First-principles data

Crystal  Symmetry  Theory  Result
TaIrCo₂  P4/mmm  GGA-PBEsol  softest optical mode frequency at q = 0 (negative if unstable) 127.4 cm-1; coefficient of linear expansion at room temperature averaged over the three principal axes 7.045 10⁻⁶/K; macroscopic Grüneisen parameter at room temperature 2.013; constant-pressure heat capacity at room temperature 96.84 J/(mol K); third-law entropy at 298.15 K 123.36 J/(mol K)
CaAl2Si2-type BaCd2As2  P-3m1  GGA-PBEsol  softest optical mode frequency at q = 0 (negative if unstable) 54.68 cm-1; coefficient of linear expansion at room temperature averaged over the three principal axes 14.28 10⁻⁶/K; in-plane (⊥ c) coefficient of linear thermal expansion at room temperature 12.03 10⁻⁶/K; linear thermal expansion coefficient parallel to the c axis at room temperature 18.80 10⁻⁶/K; macroscopic Grüneisen parameter at room temperature 1.462; constant-pressure heat capacity at room temperature 123.55 J/(mol K)